Computed values

formula, space group, system, theory, remark, result
V2O9Se2, "P21/c, No. 14", "F substitutional on O, site 4e at 0.06 0.54 0.84, in the growth that favours it most", r2SCAN+rVV10 with HSE06 band edges, further charges may be stable, formation energy with Fermi level at valence band top (charge +1) -1.79 eV; formation energy with Fermi level at valence band top (charge 0) 0.81 eV
ZnWO4, P2/c, "C on O's site, site 4g at 0.28 0.39 0.06, in the growth that favours it most", r2SCAN with HSE06 band edges, further charges may be stable, formation energy with Fermi level at valence band top (charge +4) -5.55 eV; formation energy with Fermi level at valence band top (charge +1) 1.82 eV; formation energy with Fermi level at valence band top (charge 0) 4.59 eV; formation energy with Fermi level at valence band top (charge -1) 7.42 eV
ZnCu2GeSe2S2, "Pmn21, No. 31", "Zn vacancy defect, in the growth that favours it most", r2SCAN with HSE06 band edges, -, formation energy with Fermi level at valence band top (charge 0) 2.02 eV; formation energy with Fermi level at valence band top (charge -1) 2.08 eV; formation energy with Fermi level at valence band top (charge -2) 2.31 eV
BaSn2O3, C2/c, "In on Sn's site, in the growth that favours it most", r2SCAN with HSE06 band edges, -, formation energy with Fermi level at valence band top (charge +1) 0.85 eV; formation energy with Fermi level at valence band top (charge 0) 0.68 eV; formation energy with Fermi level at valence band top (charge -1) 1.31 eV
Ba2LaAg5S6, C2/m, "Ag vacancy, site 4i at 0.36 0 0.04, in the growth that favours it most", r2SCAN with HSE06 band edges, -, formation energy with Fermi level at valence band top (charge 0) 1.19 eV; formation energy with Fermi level at valence band top (charge -1) 1.25 eV
GaAlTe3, Cc, "Ga on Al's site, in the growth that favours it most", r2SCAN+rVV10 with HSE06 band edges, -, formation energy with Fermi level at valence band top (charge 0) -0.01 eV; formation energy with Fermi level at valence band top (charge -1) 2.05 eV; formation energy with Fermi level at valence band top (charge -2) 3.29 eV
MoCdTeO6, "P-421m, No. 113", "Te antisite on the Cd site, in the growth that favours it most", r2SCAN+rVV10 with HSE06 band edges, further charges may be stable, formation energy with Fermi level at valence band top (charge +4) -7.13 eV; formation energy with Fermi level at valence band top (charge +3) -5.01 eV; formation energy with Fermi level at valence band top (charge +2) -4.06 eV
BaY4Si5O17, P21/m, "Tb on Y's site, site 4f at 0.3 0.04 0.62, in the growth that favours it most", r2SCAN with HSE06 band edges, -, formation energy with Fermi level at valence band top (charge 0) 0.05 eV
In2AsP, "P-4m2, No. 115", "P vacancy defect, in the growth that favours it most", r2SCAN+rVV10 with HSE06 band edges, further charges may be stable, formation energy with Fermi level at valence band top (charge +3) 1.37 eV; formation energy with Fermi level at valence band top (charge +2) 1.54 eV; formation energy with Fermi level at valence band top (charge +1) 1.30 eV; formation energy with Fermi level at valence band top (charge 0) 2.10 eV; formation energy with Fermi level at valence band top (charge -1) 2.71 eV; formation energy with Fermi level at valence band top (charge -2) 4.12 eV
ZnTe, P63mc, "Zn on Te's site, site 2b at 1/3 2/3 0.22, in the growth that favours it most", r2SCAN+rVV10 with HSE06 band edges, -, formation energy with Fermi level at valence band top (charge +2) 1.22 eV; formation energy with Fermi level at valence band top (charge +1) 1.84 eV; formation energy with Fermi level at valence band top (charge 0) 2.53 eV; formation energy with Fermi level at valence band top (charge -1) 3.94 eV; formation energy with Fermi level at valence band top (charge -2) 5.75 eV; formation energy with Fermi level at valence band top (charge -3) 8.55 eV
stannite SnCdCu2S4, "I-42m, No. 121", "In substitutional on Cd, in the growth that favours it most", r2SCAN with HSE06 band edges, -, formation energy with Fermi level at valence band top (charge +1) -0.35 eV; formation energy with Fermi level at valence band top (charge 0) 0.71 eV
GaInO3, "R-3, No. 148", "Ga antisite on the In site, in the growth that favours it most", r2SCAN with HSE06 band edges, -, formation energy with Fermi level at valence band top (charge +2) -0.20 eV; formation energy with Fermi level at valence band top (charge +1) -0.61 eV; formation energy with Fermi level at valence band top (charge 0) 0.18 eV
RbSb2, "C2/m, No. 12", "H interstitial, in the growth that favours it most", r2SCAN+rVV10 with HSE06 band edges, -, formation energy with Fermi level at valence band top (charge +1) 1.10 eV; formation energy with Fermi level at valence band top (charge 0) 1.83 eV; formation energy with Fermi level at valence band top (charge -1) 2.12 eV
Cu2ZnGeTe4, I-4, "Zn vacancy, in the growth that favours it most", r2SCAN+rVV10 with HSE06 band edges, -, formation energy with Fermi level at valence band top (charge 0) 0.96 eV; formation energy with Fermi level at valence band top (charge -1) 0.98 eV; formation energy with Fermi level at valence band top (charge -2) 1.07 eV
hexagonal Ga2S3, -, "P substitutional on S, site 6a at 0.0 0.35 0.87, in the growth that favours it most", r2SCAN with HSE06 band edges, -, formation energy with Fermi level at valence band top (charge +1) 1.13 eV; formation energy with Fermi level at valence band top (charge 0) 1.33 eV; formation energy with Fermi level at valence band top (charge -1) 2.18 eV
CuBSe2, "Pna21, No. 33", "F substitutional on Se, site 4a at 0.11 0.14 0.61, in the growth that favours it most", r2SCAN with HSE06 band edges, -, formation energy with Fermi level at valence band top (charge +1) 1.22 eV; formation energy with Fermi level at valence band top (charge 0) 2.60 eV; formation energy with Fermi level at valence band top (charge -1) 3.49 eV; formation energy with Fermi level at valence band top (charge -2) 5.55 eV; formation energy with Fermi level at valence band top (charge -3) 8.26 eV
Sc2CaS4, "Pnma, No. 62", "Co substitutional on Sc, site 4c at 0.09 0.25 0.9, in the growth that favours it most", r2SCAN with HSE06 band edges, -, formation energy with Fermi level at valence band top (charge +2) 1.67 eV; formation energy with Fermi level at valence band top (charge +1) 1.01 eV; formation energy with Fermi level at valence band top (charge 0) 1.20 eV; formation energy with Fermi level at valence band top (charge -1) 2.25 eV; formation energy with Fermi level at valence band top (charge -2) 4.39 eV
Ta2Cu3Tl3S8, "C2, No. 5", "Pb substitutional on Tl, site 4c at 0.18 0.51 0.21, in the growth that favours it most", r2SCAN+rVV10 with HSE06 band edges, -, formation energy with Fermi level at valence band top (charge +1) -0.64 eV; formation energy with Fermi level at valence band top (charge -1) 3.64 eV; formation energy with Fermi level at valence band top (charge -2) 6.53 eV; formation energy with Fermi level at valence band top (charge -3) 9.37 eV
AlGaSrS4, "P4/nbm, No. 125", "S vacancy defect, in the growth that favours it most", r2SCAN with HSE06 band edges, further charges may be stable, formation energy with Fermi level at valence band top (charge +2) -1.34 eV; formation energy with Fermi level at valence band top (charge +1) 0.29 eV; formation energy with Fermi level at valence band top (charge 0) 1.78 eV
K2GeI6O18, "R-3, No. 148", "O self-interstitial, in equilibrium with the phases into which the crystal would decompose", r2SCAN with HSE06 band edges, -, formation energy with Fermi level at valence band top (charge 0) 1.98 eV; formation energy with Fermi level at valence band top (charge -1) 4.20 eV; formation energy with Fermi level at valence band top (charge -2) 6.58 eV
MgCu2SiTe4, "I-42m, No. 121", "Mg antisite on the Cu site, in the growth that favours it most", r2SCAN+rVV10 with HSE06 band edges, further charges may be stable, formation energy with Fermi level at valence band top (charge +1) 0.07 eV
Al17O21N3, "P1, No. 1", "H interstitial, in the growth that favours it most", r2SCAN with HSE06 band edges, further charges may be stable, formation energy with Fermi level at valence band top (charge +1) -1.73 eV; formation energy with Fermi level at valence band top (charge -1) 6.41 eV
BeK4P2, "R-3m, No. 166", "Eu substitutional on K, site 6c at 0 0 0.21, in the growth that favours it most", r2SCAN+rVV10 with HSE06 band edges, further charges may be stable, formation energy with Fermi level at valence band top (charge +2) -0.67 eV; formation energy with Fermi level at valence band top (charge +1) -0.57 eV
ZrAc2Cs2Se6, "C2/m, No. 12", "Ba substitutional on Cs, in the growth that favours it most", r2SCAN+rVV10 with HSE06 band edges, further charges may be stable, formation energy with Fermi level at valence band top (charge +1) -0.93 eV; formation energy with Fermi level at valence band top (charge 0) 1.41 eV
Zn3HgSe4, "Pmn21, No. 31", "Zn antisite on the Hg site, in the growth that favours it most", r2SCAN+rVV10 with HSE06 band edges, -, formation energy with Fermi level at valence band top (charge 0) 0.01 eV
Cu2CdSiSeS3, Cm, "interstitial H, in the growth that favours it most", r2SCAN with HSE06 band edges, further charges may be stable, formation energy with Fermi level at valence band top (charge +1) 0.81 eV; formation energy with Fermi level at valence band top (charge -1) 3.10 eV
CdCa9O10, "C2/m, No. 12", "F substitutional on O, site 8j at 0.25 0.1 0.25, in the growth that favours it most", r2SCAN with HSE06 band edges, -, formation energy with Fermi level at valence band top (charge +1) -2.00 eV; formation energy with Fermi level at valence band top (charge -1) 6.81 eV
Ga2BaSe4, "Cccm, No. 66", "N substitutional on Se, site 8l at 0.24 0.91 0, in the growth that favours it most", r2SCAN+rVV10 with HSE06 band edges, -, formation energy with Fermi level at valence band top (charge +1) 3.00 eV; formation energy with Fermi level at valence band top (charge 0) 3.10 eV; formation energy with Fermi level at valence band top (charge -1) 3.99 eV
ScCuS2, "P3m1, No. 156", "Cu self-interstitial, in the growth that favours it most", r2SCAN with HSE06 band edges, -, formation energy with Fermi level at valence band top (charge +1) -0.38 eV; formation energy with Fermi level at valence band top (charge 0) 1.48 eV
RuSe2, Pa-3, "Sb on Se's site, in the growth that favours it most", r2SCAN with HSE06 band edges, -, formation energy with Fermi level at valence band top (charge 0) 2.01 eV; formation energy with Fermi level at valence band top (charge -1) 2.05 eV
MgB2C2, Cmce, "Be on B's site, site 8f at 0 0.09 0.22, in the growth that favours it most", r2SCAN with HSE06 band edges, further charges may be stable, formation energy with Fermi level at valence band top (charge 0) 2.87 eV; formation energy with Fermi level at valence band top (charge -1) 3.20 eV
GeAsSe, "C2/m, No. 12", "F substitutional on Se, in the growth that favours it most", r2SCAN+rVV10 with HSE06 band edges, -, formation energy with Fermi level at valence band top (charge +1) 1.02 eV; formation energy with Fermi level at valence band top (charge 0) 1.43 eV; formation energy with Fermi level at valence band top (charge -1) 1.54 eV